Computed values

crystal & symmetry & functional & remark & result & measured \\
\hline
dichromium trisulfide & R-3c & DFT-r2SCAN & - & energy above the convex hull 7 meV per atom; cohesive energy 4.20 eV/atom; volumetric mass density 3.89 g/cm^3 & Cr2S3 (phase not stated): cohesive energy = 4.05 eV per atom (heats of formation); Cr2S3 (rhombohedral, R-3): density = 3.92 g/cm³ (theoretical density) \\
Ba3GeSn2O9 & P-3m1 & DFT-PBEsol & without LO-TO splitting & highest-frequency Γ mode without LO–TO splitting 741 cm^-1 & - \\
Sr3P4O13 & P-1 & DFT-r2SCAN & - & formation energy per atom -2.89 eV/atom & - \\
ErCo2Ge2 & I4/mmm & DFT-r2SCAN & - & Ge quadrupolar coupling constant CQ (absolute value) 35.3 MHz; highest Ge NQR frequency 5.87 MHz & - \\